ordered HgSe0.25Te0.75 (space group R3m)
functional: Stillinger-Weber (force field)
wavenumber of the lowest-lying optical phonon at the Brillouin zone centre (negative if imaginary): 26.50 cm⁻¹